DFT results

Calculations on Mo2S3Te in P2/m with HSE06+D3 yield a cell volume V of 232.9 Å³ and a number of formula units Z of 2. Calculations on ramsdellite-type TiO2 with PET-OMAD-S (machine-learned potential) yield a cell volume V of 135.7 Å³ and a number of atoms in the cell of 12.